First-principles data

r²SCAN + SOC run on orthorhombic Ca3AsN finished: 600 K thermoelectric power (TEP) without doping = -132 μV/K, 900 K thermoelectric power (TEP) without doping = -105 μV/K
r²SCAN + SOC run on CuGa2AsSe2 (space group I-4m2) (remark: The undoped crystal's own electrons and holes change the coefficient by 10 μV/K or more up to 10¹⁸ per cm³ at 300 K, up to 10¹⁹ at 600 K and up to 10²⁰ at 900 K, and the second set's often at heavier doping and lower temperature too. Those values, of which some even have their sign reversed, hang on the gap, and on giving electrons and holes the same relaxation time. r2SCAN usually makes a gap too narrow. HSE06 gives these bands a gap of 0.82 eV) finished: 300 K thermoelectric power (TEP) without doping = -216 μV/K, 600 K thermoelectric power (TEP) without doping = -113 μV/K, 900 K thermoelectric power (TEP) without doping = -90 μV/K
HSE06 + SOC run on tetragonal Sr5Sb3F (space group I4/mcm) finished: Sa (undoped, 600 K) = 232 μV/K, Sa (undoped, 900 K) = 126 μV/K, Seebeck tensor component Scc at 600 K without doping = -595 μV/K, Seebeck tensor component Scc at 900 K without doping = -489 μV/K
HSE06 + SOC run on rhombohedral CdGaSbTe (space group R3m) finished: 300 K thermoelectric power (TEP) without doping = -457 μV/K, 600 K thermoelectric power (TEP) without doping = -272 μV/K, 900 K thermoelectric power (TEP) without doping = -195 μV/K
r²SCAN + SOC run on monoclinic Cu2CdSiSe3S (space group Cm) (remark: The undoped crystal's own electrons and holes change the coefficient by 10 μV/K or more up to 10¹⁸ per cm³ at 900 K, and the second set's often at heavier doping and lower temperature too. Those values hang on the gap, and on giving electrons and holes the same relaxation time. r2SCAN usually makes a gap too narrow. HSE06 gives these bands a gap of 1.64 eV) finished: 600 K thermoelectric power (TEP) without doping = -530 μV/K, 900 K thermoelectric power (TEP) without doping = -350 μV/K
r²SCAN + SOC run on orthorhombic BaIn (space group Cmcm) (remark: The undoped crystal's own electrons and holes change the coefficient by 10 μV/K or more up to 10²¹ per cm³ at 300 K, up to 10²¹ at 600 K and up to 10²¹ at 900 K, and the second set's often at heavier doping and lower temperature too. Those values, of which some even have their sign reversed, hang on the overlap, and on giving electrons and holes the same relaxation time. r2SCAN can close a real gap. HSE06 gives these bands no gap) finished: 300 K thermoelectric power (TEP) without doping = 6 μV/K, 600 K thermoelectric power (TEP) without doping = -2 μV/K, 900 K thermoelectric power (TEP) without doping = -12 μV/K
HSE06 + SOC run on BaInGeF (space group P4/nmm) finished: 600 K thermoelectric power (TEP) without doping = 5 μV/K, 900 K thermoelectric power (TEP) without doping = 14 μV/K
r²SCAN + SOC run on orthorhombic HgZnSe2 (space group Pna21) (remark: The undoped crystal's own electrons and holes change the coefficient by 10 μV/K or more up to 10¹⁸ per cm³ at 600 K and up to 10¹⁹ at 900 K, and the second set's often at heavier doping and lower temperature too. Those values, of which some even have their sign reversed, hang on the gap, and on giving electrons and holes the same relaxation time. r2SCAN usually makes a gap too narrow. HSE06 gives these bands a gap of 0.97 eV) finished: Sa (undoped, 600 K) = -315 μV/K, Sa (undoped, 900 K) = -211 μV/K, thermoelectric power of the undoped crystal parallel to the b axis at 900 K = -223 μV/K
HSE06 + SOC run on cubic In4As3P (space group P-43m) finished: 600 K thermoelectric power (TEP) without doping = -369 μV/K, 900 K thermoelectric power (TEP) without doping = -235 μV/K
r²SCAN + SOC run on trigonal AgNbTeO6 (space group P-31c) (remark: The undoped crystal's own electrons and holes change the coefficient by 10 μV/K or more up to 10¹⁸ per cm³ at 600 K and up to 10¹⁹ at 900 K, and the second set's often at heavier doping and lower temperature too. Those values, of which some even have their sign reversed, hang on the gap, and on giving electrons and holes the same relaxation time. r2SCAN usually makes a gap too narrow. HSE06 gives these bands a gap of 1.99 eV) finished: Sa (undoped, 600 K) = -627 μV/K, Sa (undoped, 900 K) = -469 μV/K, Seebeck tensor component Scc at 600 K without doping = 645 μV/K, Seebeck tensor component Scc at 900 K without doping = 519 μV/K
r²SCAN + SOC run on rhombohedral KNdTe2 (space group R-3m) finished: 600 K thermoelectric power (TEP) without doping = -34 μV/K, 900 K thermoelectric power (TEP) without doping = -118 μV/K
HSE06 + SOC run on chalcopyrite BeSnP2 finished: Sa (undoped, 900 K) = -185 μV/K, Seebeck tensor component Scc at 900 K without doping = 723 μV/K